Compound; Symmetry; Functional; Remark; Result
Cu2HgSiTe4; I-4; PET-MAD-S 1.6 (machine-learned potential); -; "volume of the conventional unit cell (Z = 2) 451.1 Å³; volume per atom 28.19 Å³"
orthorhombic ZrHgCu₂Se₂Te₂; Fmm2, orthorhombic; r²SCAN; -; volume of the conventional unit cell (32 atoms) 872.9 Å³
monoclinic RhNi₂CoCa₂; C2/m, monoclinic; r²SCAN; -; volume of the conventional unit cell (Z = 2) 191.4 Å³
monoclinic Sc₆AsPS₄; C2/m, monoclinic; GGA-PBEsol; -; volume of the conventional unit cell (Z = 2) 424.6 Å³
orthorhombic Pb₃SnC₂Ge₂; Pmm2, orthorhombic; GGA-PBEsol; -; "volume of the conventional unit cell 191.1 Å³; number of formula units Z 1"
monoclinic Li₂SiTeO₆; C2, monoclinic; r2SCAN+rVV10; -; "volume of the conventional unit cell 200.2 Å³; number of atoms in the cell 20"
monoclinic Ag₁₁Sb; C2/m, monoclinic; r²SCAN; -; volume of the conventional unit cell (48 atoms) 867.4 Å³
monoclinic C₉H₆BrClO; P2₁/c, monoclinic; r2SCAN+rVV10; -; "volume of the conventional unit cell 835.9 Å³; number of atoms in the cell 72"
L12 GaFe₃; -; GGA-PBEsol; -; "volume of the conventional unit cell 47.36 Å³; number of atoms in the cell 4"
Yb6LuScO2; Fm-3m; r²SCAN; doubtful; "volume of the conventional unit cell 931.0 Å³; number of atoms in the cell 40"
monoclinic ZnHg₂MgSe₄; C2, monoclinic; SevenNet-l3i5 (machine-learned potential); -; "volume of the conventional unit cell 897.4 Å³; number of formula units Z 4"
orthorhombic In₄PSb₃; Amm2, orthorhombic; GGA-PBE; -; "volume of the conventional unit cell 541.2 Å³; number of atoms in the cell 16"
tetragonal Cu₂La₂O₅; P4₂/m, tetragonal; r²SCAN; -; "volume of the conventional unit cell 244.4 Å³; number of atoms in the cell 18"
mixed-valence perovskite AuCsI₃; -; HSEsol; -; "volume of the conventional unit cell 813.6 Å³; number of atoms in the cell 20; volume per atom 40.68 Å³"
Zr2VB6; R-3m; PET-OMAD-S (machine-learned potential); -; volume of the conventional unit cell (hexagonal axes, 27 atoms) 252.2 Å³
tetragonal PbF₂; P4₂/mnm, tetragonal; HSE; -; "volume of the conventional unit cell (6 atoms) 124.7 Å³; volume per atom 20.79 Å³"
rhombohedral Mn₃Li₂Te₂O₁₂; R3̄, rhombohedral; r²SCAN; -; "volume of the conventional unit cell (hexagonal axes, Z = 3) 605.9 Å³; volume per atom 10.63 Å³"
cotunnite-type SrH2; Pnma; SevenNet-0 (machine-learned potential); -; volume of the conventional unit cell (Z = 4) 179.3 Å³
Mn5Si3; P63/mcm; GGA-PBE; -; volume of the conventional unit cell (16 atoms) 180.5 Å³
BaMgSe2; Cmc21; r2SCAN+rVV10; -; volume of the conventional unit cell (Z = 4) 469.6 Å³
half-Heusler LiInSn; F-43m; r²SCAN; -; volume of the conventional unit cell (12 atoms) 303.7 Å³
monoclinic Tl₃CdK₂; Cm, monoclinic; r²SCAN; -; volume of the conventional unit cell (12 atoms) 402.7 Å³
In2Ga2AsP2Sb; P2; PBEsol+D3; -; "volume of the conventional unit cell 202.5 Å³; number of formula units Z 1"
Ti₂La₂O₇ pyrochlore; -; r²SCAN; -; volume of the conventional unit cell (88 atoms) 1135 Å³